Computed values

N on the O site (site 1 of 3) in TaAlCa$_{2}$O$_{6}$ (P2$_{1}$/c) (sublattice concentration 1/24) was studied in DFT-r2SCAN, where its net μ$_{spin}$ per cell equals 1 μB and its maximum local spin moment equals 0.633 μB. Cr on the Sc site in delafossite CuScO$_{2}$ (R$\bar{3}$m) (sublattice concentration 1/7) was studied in DFT-r2SCAN, where its net μ$_{spin}$ per cell equals 3 μB and its maximum local spin moment equals 2.604 μB. Within DFT-PBEsol, P on the S site (5-fold site) in AuLaS$_{2}$ (Pbcm) (sublattice concentration 1/16) (remark: doubtful) is found to have a net μ$_{spin}$ per cell of 0.181 μB and a maximum local spin moment of 0.036 μB. Within TASK, a neutral Br vacancy (6-fold site) in ordered TlBr$_{0.6}$I$_{0.4}$ (C2/m) (supercell of 30 atoms) is found to have a net μ$_{spin}$ per cell of 1 μB and a maximum local spin moment of 0.033 μB. Within MS1, Sc substituting for Fe (next to 8 Fe) in D03 Fe3Ga (Fm-3m) (1 in 24) is found to have a net μ$_{spin}$ per cell of 54.84 μB and a maximum local spin moment of 2.644 μB. C on the O site (6-fold site) in Nb$_{2}$SrBa$_{3}$O$_{9}$ (P$\bar{3}$m1) (sublattice concentration 1/18) was studied in DFT-r2SCAN, where its net μ$_{spin}$ per cell equals 2 μB. Within DFT-HSE06, Zn on the Cu site (4-fold site) in paramelaconite (Cu$_{4}$O$_{3}$) (sublattice concentration 1/16) is found to have a net μ$_{spin}$ per cell of 6.997 μB and a maximum local spin moment of 0.693 μB. Within DFT-PBEsol, a neutral Al-on-Cr antisite defect (site 2 of 2) in AlCr$_{2}$ScS$_{6}$ (R3) (supercell of 30 atoms) is found to have a net μ$_{spin}$ per cell of 15 μB and a maximum local spin moment of 2.703 μB. Within DFT-r2SCAN, a neutral As vacancy (site 2 of 5) in Al$_{2}$In$_{4}$PAs$_{5}$ (P3m1) (supercell of 36 atoms) (remark: doubtful) is found to have a net μ$_{spin}$ per cell of 1 μB. A neutral O vacancy (site 2 of 3) in ReCoSr$_{2}$O$_{6}$ (P2$_{1}$/c) (supercell of 40 atoms) was studied in WC (remark: not the ground state; doubtful: the moment doesn't fit the electron count, so bands are partly filled on this k-mesh), where its net μ$_{spin}$ per cell equals 7.543 μB and its maximum local spin moment equals 2.335 μB. Na substituting for Ca in CaO2 (C2/c) (1 in 18) was studied in r2SCAN+D4, where its net μ$_{spin}$ per cell equals 1 μB and its maximum local spin moment equals 0.099 μB. A neutral Bi vacancy in LiBaBi (P4/nmm) (24-atom cell) was studied in r2SCAN+rVV10 (remark: doubtful), where its net μ$_{spin}$ per cell equals 0.181 μB and its maximum local spin moment equals 0.020 μB. Within DFT-r2SCAN, a neutral Cs interstitial in CsTiTe2 (C2/c) (32-atom cell) is found to have a net μ$_{spin}$ per cell of 9 μB and a maximum local spin moment of 1.159 μB. Na on the Ca site in RhAgCaH$_{6}$ (F$\bar{4}$3m) (sublattice concentration 1/8) was studied in r2SCAN0 (remark: doubtful), where its net μ$_{spin}$ per cell equals 0.250 μB and its maximum local spin moment equals 0.014 μB. Within DFT-PBEsol, Sc on the Pt site in L12 Pt$_{3}$Fe (Pm$\bar{3}$m) (sublattice concentration 1/24) (remark: not the ground state; doubtful) is found to have a net μ$_{spin}$ per cell of 32.31 μB. Within DFT-r2SCAN, Cd on the Si site (site 2 of 2) in silica (Ibam) (x_Cd = 16.7%) is found to have a net μ$_{spin}$ per cell of 2 μB and a maximum local spin moment of 0.597 μB.